Simulation summary

Compound; Space group; Method; Remark; Result
Ir₂Al₃; I4/mmm; DFT-r2SCAN; the magnetic order is undecided; net magnetic moment per f.u. 0.77 μB
RhPt₃; I4/mmm; DFT-r2SCAN; -; magnetic moment per formula unit 2.09 μB
KAgSe; P63/mmc; r²SCAN+rVV10; -; net magnetic moment 0.00 μB per formula unit
TaS₂; P6₃mc; vdW-DF3-opt2; -; total magnetic moment per formula unit 0.00 μB